stibnite Sb2S3 | r2SCAN+D3 | volume of the conventional unit cell (Z = 4) 493.0 Å³
LaAu4Ag [F-43m] | r2SCAN | volume of the conventional unit cell 491.8 Å³ | number of atoms in the cell 24
rhombohedral perovskite CsGeCl3 | WC | volume of the conventional unit cell (hexagonal axes) 431.5 Å³ | number of atoms in the cell 15 | volume per atom 28.77 Å³
YAu3S3 [No. 204] | r2SCAN+rVV10 | volume of the conventional unit cell (56 atoms) 1300 Å³
LaMoN3 [No. 40] | PBEsol | volume of the conventional unit cell 318.6 Å³ | number of formula units Z 4
UGe2 [No. 65] | r2SCAN | volume of the conventional unit cell 254.8 Å³ | number of formula units Z 4 | volume per atom 21.23 Å³
In2AlN3 [No. 156] | PBEsol | volume of the conventional unit cell (Z = 2) 165.4 Å³ | volume per atom 13.78 Å³
SnGeO4 [No. 18] | SevenNet-0 (machine-learned potential) | volume of the conventional unit cell 131.2 Å³ | number of formula units Z 2 | volume per atom 10.93 Å³